Computed values

| Crystal | Space group | Method | Result |
|---|---|---|---|
| TaMo2N3 | R32 | r²SCAN+rVV10 | volume of the conventional unit cell (hexagonal axes) 185.6 Å³; number of atoms in the cell 18 |
| AcScIrO6 | P312 | r²SCAN | volume of the conventional unit cell (Z = 1) 131.0 Å³ |
| monoclinic aluminium niobate | C2/m | PET-OMAD-S (machine-learned potential) | conventional cell volume 282.5 Å³; number of atoms in the cell 24; volume per atom 11.77 Å³ |
| Lu5YNiCu3 | P4mm | r²SCAN | volume of the conventional unit cell (10 atoms) 211.3 Å³ |
| SrNi3B2 | P6/mmm | r²SCAN | cell volume V 69.42 Å³; number of atoms in the cell 6 |
| PbSnCl4 | R-3m | PET-OMat-S (machine-learned potential) | cell volume (hexagonal axes) 517.4 Å³; number of formula units Z 3 |
| Cs4TlPu3O12 | I4/mmm | r²SCAN+U | unit-cell volume 728.0 Å³; number of atoms in the cell 40 |
| In8TeSeS6 | Cm | PET-OMat-S (machine-learned potential) | conventional cell volume 903.1 Å³; number of formula units Z 2; volume per atom 28.22 Å³ |